Computed values

- ordered In<sub>0.5</sub>Ga<sub>0.5</sub>P (space group P3m1): PET-OMat-S+D3(BJ) (machine-learned potential) average volume per atom 22.9 Å³ per atom
- CuGa<sub>2</sub>AsS<sub>2</sub> (space group I-4m2): AMSET without the carriers' screening of phonons (r2SCAN's bands fitted to HSE06's, with spin-orbit coupling) μ<sub>e</sub> (AMSET, 600 K) 251 cm2/V·s, (S²σ)_max (n-type, T = 600 K, AMSET) 8.1 μW/(cm K²), Seebeck coefficient calculated with AMSET at 600 K and an electron concentration of 10¹⁹ cm⁻³ -174 uV/K, peak dimensionless figure of merit for electron carriers at 600 K with an assumed phonon thermal conductivity κ<sub>ph</sub> 0.37, AMSET electron mobility along the second-best axis at 600 K 262 cm2/V·s, 1/τ<sub>POP</sub> (electrons, pure crystal, 600 K) 35.6 per ps
- ordered YTe<sub>0.5</sub>Se<sub>0.25</sub>S<sub>0.25</sub> (space group P2/m): r2SCAN+rVV10 average volume per atom 25.6 Å³ per atom
- CaLaBiFeO6 (space group Pc), (010) surface, ending in O over O and CaO: r2SCAN surface energy γ 0.54 J/m2